First-principles data

LaAg7O12 [Im-3] / r²SCAN / volume of the unit cell (Z = 2) 486.2 Å³ / volume per atom 12.15 Å³